First-principles data

With r2SCAN with HSE06 band edges, we obtain for Cu incorporated on the Mg sublattice in dimagnesium silicide (Mg2Si) in Fm-3m a number of unpaired spins in charge state 0 of 1 and a number of unpaired spins in charge state -1 of 0.00.

With r2SCAN+rVV10 with HSE06 band edges, we obtain for interstitial Rb in Rb3Tl2I5 (rubidium thallium iodide) in C2/m (remark: further charges may be stable) a number of unpaired spins in charge state +1 of 0.00 and a number of unpaired spins in charge state 0 of 1.

With r2SCAN with HSE06 band edges, we obtain for C incorporated on the N sublattice in Ca6GaN5 (calcium gallium nitride) in P63/mcm (6g (0.7, 0, 0.25)) a number of unpaired spins in charge state +1 of 2, a number of unpaired spins in charge state 0 of 1 and a number of unpaired spins in charge state -1 of 0.00.

With r2SCAN with HSE06 band edges, we obtain for Al incorporated on the Ge sublattice in post-titanite CaGe2O5 (Wyckoff 4e, x = 0, y = 0, z = 0.25) (remark: further charges may be stable) a number of unpaired spins in charge state 0 of 1 and a number of unpaired spins in charge state -1 of 0.00.